Computed values

CaAl2Si2O8 [P-3c1, #165] by r2SCAN meta-GGA → rms displacement at 298 K (Ca, c) 0.082 Å, rms displacement at 298 K (Ca, perpendicular to c) 0.087 Å, rms displacement at 298 K (Al, c) 0.071 Å, rms displacement at 298 K (Al, perpendicular to c) 0.070 Å, rms displacement at 298 K (Si, c) 0.070 Å, rms displacement at 298 K (Si, perpendicular to c) 0.067 Å
CrF4 [C2/c, #15] by r2SCAN+U+rVV10 → rms displacement at 298 K (Cr, a) 0.094 Å, rms displacement at 298 K (Cr, b) 0.097 Å, rms displacement at 298 K (Cr, c) 0.076 Å, rms displacement at 298 K (F, a) 0.123 Å, rms displacement at 298 K (F, b) 0.122 Å, rms displacement at 298 K (F, c) 0.113 Å
Mg2SiSe4 [Pnma, #62] by r2SCAN meta-GGA → rms displacement at 298 K (Mg, a) 0.118 Å, rms displacement at 298 K (Mg, b) 0.120 Å, rms displacement at 298 K (Mg, c) 0.114 Å, rms displacement at 298 K (Si, a) 0.095 Å, rms displacement at 298 K (Si, b) 0.097 Å, rms displacement at 298 K (Si, c) 0.082 Å
Ba3Cu2Zn2As4 [P-3m1, #164] by r2SCAN+rVV10 → rms displacement at 298 K (As, c) 0.097 Å, rms displacement at 298 K (As, perpendicular to c) 0.086 Å
LaCuMgSe3 [P21/m] by r2SCAN meta-GGA → rms displacement at 298 K (Mg, a) 0.111 Å, rms displacement at 298 K (Mg, b) 0.114 Å, rms displacement at 298 K (Mg, c) 0.113 Å, rms displacement at 298 K (Se, a) 0.099 Å, rms displacement at 298 K (Se, b) 0.090 Å, rms displacement at 298 K (Se, c) 0.094 Å
Sr2Cu3O4Cl2 [I4/mmm, #139] by r2SCAN meta-GGA → rms displacement at 298 K (Sr, c) 0.104 Å, rms displacement at 298 K (Sr, perpendicular to c) 0.093 Å, rms displacement at 298 K (Cu, c) 0.130 Å, rms displacement at 298 K (Cu, perpendicular to c) 0.064 Å, rms displacement at 298 K (O, c) 0.147 Å, rms displacement at 298 K (O, perpendicular to c) 0.074 Å
BaSr3O4 [Cmmm, #65] by r2SCAN meta-GGA → rms displacement at 298 K (O, a) 0.095 Å, rms displacement at 298 K (O, b) 0.097 Å, rms displacement at 298 K (O, c) 0.095 Å
Zr2CuGe4 [Cmcm, #63] by r2SCAN meta-GGA → rms displacement at 298 K (Ge, a) 0.070 Å, rms displacement at 298 K (Ge, b) 0.081 Å, rms displacement at 298 K (Ge, c) 0.069 Å